[hybrid DFT (HSE06)] SnS₂ in Fd3̄m, gallium-on-tin substitution (GaSn): transition level (+/−) above E_v = 0.72 eV, transition level (+/−) below E_c = 1.35 eV